Simulation summary

crystal  theory  remark  valence band offset of the film with respect to the substrate [eV]  conduction band offset of the film with respect to the substrate [eV]
film of TiO$_{2}$ (110) (P4$_{2}$/mnm) on CdS (11$\bar{2}$0) (P6$_{3}$mc)  r2SCAN+rVV10 with HSE06 band edges  -  -1.94  -0.76
film of CaSO$_{4}$ (100) (Cmcm) on InSe (0001) (P6$_{3}$/mmc)  r2SCAN+rVV10 with HSE06 band edges  -  -3.16  3.93
P-3m1 ZrSe2(0001) on Pnnm OsP2(010)  r2SCAN+rVV10 with HSE06 band edges  -  0.608  0.0763
film of AlSb (110) (F$\bar{4}$3m) on AgAlTe$_{2}$ (110) (I$\bar{4}$2d), coincidence cell 3  r2SCAN+rVV10 with dielectric-dependent hybrid r2SCAN band edges  this method missed its lab check  0.57  -0.04
film of ScF$_{3}$ (100) (Pm$\bar{3}$m) on PdSe (001) (P4$_{2}$/mbc)  r2SCAN+rVV10 with HSE06 band edges  -  -5.94  1.94
film of BaSiF$_{6}$ (10$\bar{1}$0) (R$\bar{3}$m) on AlF$_{3}$ (01$\bar{1}$2) (R$\bar{3}$c)  r2SCAN+rVV10 with HSE06 band edges  -  1.12  0.692
film of Ar (111) (Fm$\bar{3}$m) on Y$_{3}$TaO$_{7}$ (110) (C222$_{1}$)  r2SCAN+rVV10 with HSE06 band edges  -  -3.69  1.66
film of CdSnP$_{2}$ (110) (I$\bar{4}$2d) on AlInAs$_{2}$ (100) (P$\bar{4}$m2) [zincblende (110)]  r2SCAN+rVV10 with HSE06 band edges  not checked against measurements  -0.21  -0.41
P212121 BaSiO3(001) on R-3m GeSb2Te4(0001)  r2SCAN+rVV10 with HSE06 band edges  -  -2.10  4.13
film of SrTiO$_{3}$ (100) (Pm$\bar{3}$m) on InN (10$\bar{1}$0) (P6$_{3}$mc)  r2SCAN+rVV10 with HSE06 band edges  -  -0.758  1.89
film of Ge$_{4}$As$_{2}$Te$_{7}$ (0001) (R$\bar{3}$m) on TbVO$_{4}$ (100) (I4$_{1}$/amd)  r2SCAN+rVV10 with HSE06 band edges  4f levels left out  3.94  -0.351
R-3m KPrTe2(10-14) on Pnma Ca2Sn(100)  r2SCAN+rVV10 with HSE06 band edges  4f levels left out  -1.70  -0.47
film of Nd$_{2}$O$_{3}$ (0001) (P$\bar{3}$m1) on WSe$_{2}$ (0001) (P6$_{3}$/mmc)  r2SCAN+rVV10 with HSE06 band edges  4f levels left out  -1.66  2.19
film of BaF$_{2}$ (110) (Fm$\bar{3}$m) on RbSmSe$_{2}$ (10$\bar{1}$4) (R$\bar{3}$m), coincidence cell 2  r2SCAN+rVV10 with HSE06 band edges  4f levels left out  -5.23  1.10
film of WSe$_{2}$ (0001) (P6$_{3}$/mmc) on GaN (111)A (F$\bar{4}$3m)  r2SCAN+rVV10 with HSE06 band edges  -  0.63  -0.95
film of ZnWO$_{4}$ (010) (P2/c) on Ca$_{3}$SnO (100) (Pm$\bar{3}$m)  r2SCAN+rVV10 with HSE06 band edges  -  -4.62  -0.515